Simulation summary

Ga3AuLa (I4mm)
functional: r²SCAN
remark: metallic, and in good metals electrons carry most of the heat
electronic thermal conductivity by Wiedemann Franz at 300 K: 33 W/(m K)
bulk over shear modulus: 2.22
longitudinal sound speed: 4.02 km/s
transverse sound speed: 2.13 km/s
mean sound speed: 2.39 km/s
Debye temperature: 259 K
minimum lattice thermal conductivity: 0.62 W/(m K)

Al2CuIr (Cmme)
functional: r²SCAN
remark: metallic, and in good metals electrons carry most of the heat
electronic thermal conductivity by Wiedemann Franz at 300 K: 29 W/(m K)
bulk over shear modulus: 1.80
longitudinal sound speed: 5.89 km/s
transverse sound speed: 3.33 km/s
mean sound speed: 3.70 km/s
Debye temperature: 465 K
minimum lattice thermal conductivity: 1.2 W/(m K)

Pd5CaSi2 (Immm)
functional: r²SCAN
remark: metallic, and in good metals electrons carry most of the heat
electronic thermal conductivity by Wiedemann Franz at 300 K: 42 W/(m K)
bulk over shear modulus: 2.53
longitudinal sound speed: 4.98 km/s
transverse sound speed: 2.53 km/s
mean sound speed: 2.84 km/s
Debye temperature: 332 K
minimum lattice thermal conductivity: 0.86 W/(m K)

GaNb (Cmcm)
functional: r²SCAN
remark: metallic, and in good metals electrons carry most of the heat
electronic thermal conductivity by Wiedemann Franz at 300 K: 33 W/(m K)
bulk over shear modulus: 2.14
longitudinal sound speed: 5.77 km/s
transverse sound speed: 3.09 km/s
mean sound speed: 3.46 km/s
Debye temperature: 404 K
minimum lattice thermal conductivity: 1.0 W/(m K)

Sn2Ir (Fm-3m), temperature: 300 K
functional: r²SCAN
remark: metallic, and in good metals electrons carry most of the heat; the lattice part leaves out scattering by electrons, so may be too high
electronic thermal conductivity by Wiedemann Franz at 300 K: 49 W/(m K)
lattice thermal conductivity: 6.7 W/(m K)
isotopically pure lattice thermal conductivity: 6.8 W/(m K)
lattice thermal conductivity in 100 nm grains: 5.0 W/(m K)
lattice thermal diffusivity: 3.6 mm²/s
isochoric heat capacity: 1.87 MJ/(m³ K)
heat capacity weighted anharmonic linewidth percent of frequency: 1.4

ScTe2 (Immm)
functional: r2SCAN+rVV10
remark: metallic, and in good metals electrons carry most of the heat
electronic thermal conductivity by Wiedemann Franz at 300 K (r2SCAN): 18 W/(m K)
bulk over shear modulus: 1.94
longitudinal sound speed: 3.89 km/s
transverse sound speed: 2.15 km/s
mean sound speed: 2.40 km/s
Debye temperature: 238 K
minimum lattice thermal conductivity: 0.51 W/(m K)

Ca2Pd2Ge (Fdd2)
functional: r²SCAN
remark: metallic, and in good metals electrons carry most of the heat
electronic thermal conductivity by Wiedemann Franz at 300 K: 9.9 W/(m K)
bulk over shear modulus: 2.51
longitudinal sound speed: 4.21 km/s
transverse sound speed: 2.14 km/s
mean sound speed: 2.40 km/s
Debye temperature: 258 K
minimum lattice thermal conductivity: 0.61 W/(m K)

Ti3Rh (Cmcm)
functional: r²SCAN
remark: metallic, and in good metals electrons carry most of the heat
electronic thermal conductivity by Wiedemann Franz at 300 K: 17 W/(m K)
bulk over shear modulus: 2.42
longitudinal sound speed: 5.94 km/s
transverse sound speed: 3.07 km/s
mean sound speed: 3.44 km/s
Debye temperature: 408 K
minimum lattice thermal conductivity: 1.1 W/(m K)

Al2AuZr2 (P4/mbm)
functional: r²SCAN
remark: metallic, and in good metals electrons carry most of the heat
electronic thermal conductivity by Wiedemann Franz at 300 K: 13 W/(m K)
bulk over shear modulus: 1.49
longitudinal sound speed: 5.60 km/s
transverse sound speed: 3.34 km/s
mean sound speed: 3.70 km/s
Debye temperature: 414 K
minimum lattice thermal conductivity: 0.97 W/(m K)

PtPd2Sc (P4/mmm)
functional: r²SCAN
remark: metallic, and in good metals electrons carry most of the heat
electronic thermal conductivity by Wiedemann Franz at 300 K: 63 W/(m K)
bulk over shear modulus: 2.37
longitudinal sound speed: 4.82 km/s
transverse sound speed: 2.50 km/s
mean sound speed: 2.80 km/s
Debye temperature: 333 K
minimum lattice thermal conductivity: 0.87 W/(m K)

AgMgSrSi2 (I-4m2)
functional: r²SCAN
remark: metallic, and in good metals electrons carry most of the heat
electronic thermal conductivity by Wiedemann Franz at 300 K: 69 W/(m K)
bulk over shear modulus: 1.33
longitudinal sound speed: 5.48 km/s
transverse sound speed: 3.36 km/s
mean sound speed: 3.71 km/s
Debye temperature: 400 K
minimum lattice thermal conductivity: 0.89 W/(m K)

IrB (P4/nmm)
functional: r²SCAN
remark: metallic, and in good metals electrons carry most of the heat
electronic thermal conductivity by Wiedemann Franz at 300 K: 48 W/(m K)
bulk over shear modulus: 1.83
longitudinal sound speed: 5.59 km/s
transverse sound speed: 3.14 km/s
mean sound speed: 3.50 km/s
Debye temperature: 473 K
minimum lattice thermal conductivity: 1.4 W/(m K)

B20 AlPt, temperature: 300 K
functional: r²SCAN
remark: metallic, and in good metals electrons carry most of the heat; the lattice part leaves out scattering by electrons, so may be too high
electronic thermal conductivity by Wiedemann Franz at 300 K: 32 W/(m K)
lattice thermal conductivity: 6.9 W/(m K)
isotopically pure lattice thermal conductivity: 7.0 W/(m K)
lattice thermal conductivity in 100 nm grains: 4.6 W/(m K)
lattice thermal diffusivity: 2.7 mm²/s
isochoric heat capacity: 2.60 MJ/(m³ K)
heat capacity weighted anharmonic linewidth percent of frequency: 1.1

Ag2ScY3 (P4/mmm)
functional: r²SCAN
remark: metallic, and in good metals electrons carry most of the heat
electronic thermal conductivity by Wiedemann Franz at 300 K: 13 W/(m K)
bulk over shear modulus: 1.92
longitudinal sound speed: 4.26 km/s
transverse sound speed: 2.36 km/s
mean sound speed: 2.63 km/s
Debye temperature: 264 K
minimum lattice thermal conductivity: 0.57 W/(m K)

inverse perovskite InEr3N
functional: r²SCAN
remark: metallic, and in good metals electrons carry most of the heat
electronic thermal conductivity by Wiedemann Franz at 300 K: 31 W/(m K)
bulk over shear modulus: 1.32
longitudinal sound speed: 4.50 km/s
transverse sound speed: 2.76 km/s
mean sound speed: 3.05 km/s
Debye temperature: 328 K
minimum lattice thermal conductivity: 0.73 W/(m K)

TiZrN2 (R-3m)
functional: r²SCAN
remark: metallic, and in good metals electrons carry most of the heat
electronic thermal conductivity by Wiedemann Franz at 300 K: 37 W/(m K)
bulk over shear modulus: 1.62
longitudinal sound speed: 8.75 km/s
transverse sound speed: 5.09 km/s
mean sound speed: 5.65 km/s
Debye temperature: 761 K
minimum lattice thermal conductivity: 2.2 W/(m K)

Pd6NbMg (P4/mmm)
functional: r²SCAN
remark: metallic, and in good metals electrons carry most of the heat
electronic thermal conductivity by Wiedemann Franz at 300 K: 46 W/(m K)
bulk over shear modulus: 2.32
longitudinal sound speed: 5.10 km/s
transverse sound speed: 2.67 km/s
mean sound speed: 2.99 km/s
Debye temperature: 359 K
minimum lattice thermal conductivity: 0.95 W/(m K)

D022 Al3Ta, temperature: 300 K
functional: r²SCAN
remark: metallic, and in good metals electrons carry most of the heat; the lattice part leaves out scattering by electrons, so may be too high
electronic thermal conductivity by Wiedemann Franz at 300 K: 30 W/(m K)
lattice thermal conductivity (a): 27 W/(m K)
lattice thermal conductivity (b): 27 W/(m K)
lattice thermal conductivity (c): 17 W/(m K)
observed: thermal conductivity = 11.4 W/(m K)

Ga2Zn2Pt2Sc (R-3m)
functional: r²SCAN
remark: metallic, and in good metals electrons carry most of the heat
electronic thermal conductivity by Wiedemann Franz at 300 K: 44 W/(m K)
bulk over shear modulus: 4.35
longitudinal sound speed: 4.13 km/s
transverse sound speed: 1.73 km/s
mean sound speed: 1.96 km/s
Debye temperature: 230 K
minimum lattice thermal conductivity: 0.66 W/(m K)

Ir3Mg2Sb (P-3m1)
functional: r²SCAN
remark: metallic, and in good metals electrons carry most of the heat
electronic thermal conductivity by Wiedemann Franz at 300 K (PBEsol): 32 W/(m K)
bulk over shear modulus: 2.62
longitudinal sound speed: 4.55 km/s
transverse sound speed: 2.29 km/s
mean sound speed: 2.57 km/s
Debye temperature: 307 K
minimum lattice thermal conductivity: 0.82 W/(m K)

BaSrGa2Ge2 (P63/mmc)
functional: r²SCAN
remark: metallic, and in good metals electrons carry most of the heat
electronic thermal conductivity by Wiedemann Franz at 300 K: 5.4 W/(m K)
bulk over shear modulus: 1.22
longitudinal sound speed: 4.34 km/s
transverse sound speed: 2.72 km/s
mean sound speed: 2.99 km/s
Debye temperature: 299 K
minimum lattice thermal conductivity: 0.61 W/(m K)

Ti3Sn (Cmcm)
functional: r²SCAN
remark: metallic, and in good metals electrons carry most of the heat
electronic thermal conductivity by Wiedemann Franz at 300 K: 8.2 W/(m K)
longitudinal sound speed: 5.56 km/s
transverse sound speed: 2.95 km/s
mean sound speed: 3.29 km/s
Debye temperature: 374 K
minimum lattice thermal conductivity: 0.93 W/(m K)

PtLa5Se4 (I4/mmm)
functional: r2SCAN+rVV10
remark: metallic, and in good metals electrons carry most of the heat
electronic thermal conductivity by Wiedemann Franz at 300 K (r2SCAN): 11 W/(m K)
bulk over shear modulus: 2.19
longitudinal sound speed: 4.12 km/s
transverse sound speed: 2.20 km/s
mean sound speed: 2.45 km/s
Debye temperature: 241 K
minimum lattice thermal conductivity: 0.51 W/(m K)

AlTa2C MAX phase (P63/mmc), temperature: 300 K
functional: r²SCAN
remark: metallic, and in good metals electrons carry most of the heat; the lattice part leaves out scattering by electrons, so may be too high
electronic thermal conductivity by Wiedemann Franz at 300 K: 55 W/(m K)
lattice thermal conductivity (a): 49 W/(m K)
lattice thermal conductivity (b): 49 W/(m K)
lattice thermal conductivity (c): 22 W/(m K)
observed: thermal conductivity = 28 W/(m K) (300 K)